Calculated properties

Within r2SCAN meta-GGA, a (201) slab of Tc3Co [Pmmn, orthorhombic] is found to have a surface energy σ of 2.9 J m-2.
The (110) surface of Pt2Au [I4/mmm] (9.9 Å film) was studied in LDA (VWN) (remark: doubtful: it includes the strain energy of another functional's geometry), where its surface energy σ equals 2.1 J m-2.
Within r2SCAN meta-GGA, a (010) slab of ScNb2O6 [P21/c, monoclinic] is found to have a surface energy σ of 1.0 J m-2.
Within r2SCAN+rVV10, a (031) slab of Mg3Ni2Al9 [Immm, orthorhombic] (no spin) is found to have a surface energy σ of 1.2 J m-2.
A (101) slab of KInSb4 [Pnma, orthorhombic] was studied in r2SCAN meta-GGA (remark: perhaps lowered by a distortion), where its surface energy σ equals 0.5 J m-2.
The (110) surface of Ba4InIr3O12 [C2/m] (ending in half a plane of In over Ba, O, 2 O, BaO and 2 O) was studied in r2SCAN meta-GGA, where its surface energy σ equals 0.8 J m-2.
A (20-21) slab of D019 WIr3 was studied in DFT (PBEsol), where its surface energy σ equals 3.4 J m-2.
A (11-23) slab of Lu2Fe3Al [R-3m, rhombohedral] was studied in r2SCAN meta-GGA, where its surface energy σ equals 1.7 J m-2.
Within r2SCAN meta-GGA, a (001) slab of Ni10CuZn7TlTe2 [I4mm, tetragonal] (no spin) is found to have a surface energy σ of 0.2 J m-2.
Within r2SCAN meta-GGA, a (021) slab of Ca2Pt4Al3 [Cmce, orthorhombic] is found to have a surface energy σ of 1.4 J m-2.
A (001) slab of CuAsS [Pbcn, orthorhombic] was studied in r2SCAN meta-GGA, where its surface energy σ equals 0.4 J m-2.
The (010) surface of Pd5Au2Zn2 [C2/m] (6.0 Å film) was studied in HISS (remark: doubtful: it includes the strain energy of another functional's geometry), where its surface energy σ equals 1.3 J m-2.
Within r2SCAN+rVV10, the (0001) surface of Y2TeS2 [P-3m1] is found to have a surface energy σ of 0.5 J m-2.
A (100) slab of Na2CdGeO4 [I-4, tetragonal] (5.1 Å film) was studied in HSE06 hybrid DFT (remark: doubtful: it includes the strain energy of another functional's geometry), where its surface energy σ equals 0.8 J m-2.
Within HSEsol, the (100) surface of CaPtAl [Pnma] (7.1 Å film) (remark: doubtful: it includes the strain energy of another functional's geometry) is found to have a surface energy σ of 1.3 J m-2.
Within r2SCAN meta-GGA, a (0001) slab of Ca3MgAlCO2N [R3m, rhombohedral] is found to have a surface energy σ of 1.1 J m-2.
A (10-1) slab of MgZr4N6 [C2/m, monoclinic] was studied in r2SCAN meta-GGA, where its surface energy σ equals 1.3 J m-2.
Within r2SCAN meta-GGA, a (100) slab of Ba2HfSnO6 [Fm-3m, cubic] is found to have a surface energy σ of 1.2 J m-2.
A (0001) slab of AlSi10C12P [P3, trigonal] was studied in r2SCAN meta-GGA (remark: may be polar), where its surface energy σ equals 3.4 J m-2.
A (010) slab of La3Co2Ga3 [C2/m, monoclinic] (6.5 Å film) was studied in MACE-MPA-0 (machine-learned potential), where its surface energy σ equals 1.2 J m-2.
The (100) surface of Ni7IrAs7TeSe8 [P1] (no spin) was studied in r2SCAN meta-GGA, where its surface energy σ equals 0.4 J m-2.
A (010) slab of TaAsTe [Immm, orthorhombic] was studied in r2SCAN+rVV10, where its surface energy σ equals 0.5 J m-2.
A (100) slab of Sr4Ta25O40 [P2/m, monoclinic] was studied in r2SCAN meta-GGA, where its surface energy σ equals 1.1 J m-2.
Within r2SCAN+rVV10, the (20-1) surface of CrTa2Se6 [C2/m] (ending in 3 Se over CrTa2) is found to have a surface energy σ of 0.2 J m-2.